{"compound": "Mg9Be6O4N7F", "space_group": "P1", "method": "HSE06", "magnetic moment [μB/formula unit]": 0.00}
{"compound": "Ta3O2", "space_group": "Aem2, #39", "method": "r2SCAN+rVV10", "total magnetic moment [μB per formula unit]": 0.00}
{"compound": "Cs2AsSe2", "space_group": "C2/m, #12", "method": "r2SCAN+rVV10", "magnetic moment [μB per formula unit]": 0.00}
{"compound": "indium(III) selenide", "space_group": "Imm2, #44", "method": "r2SCAN+rVV10", "total magnetic moment per formula unit [μB]": 0.00}
{"compound": "Li3B4C4", "space_group": "P-6m2, #187", "method": "r2SCAN+rVV10", "net magnetic moment [μB/formula unit]": 0.00}
{"compound": "zinc hexafluorosilicate", "space_group": "R-3, #148", "method": "r²SCAN", "total magnetic moment per formula unit [μB]": 0.00}
{"compound": "lanthanum tantalate", "space_group": "Pbcm, #57", "method": "r²SCAN", "net magnetic moment [μB per formula unit]": 0.00}
{"compound": "Ti2FeNi9", "space_group": "P4/mmm, #123", "method": "r²SCAN", "total spin moment per formula unit [μB]": 5.42}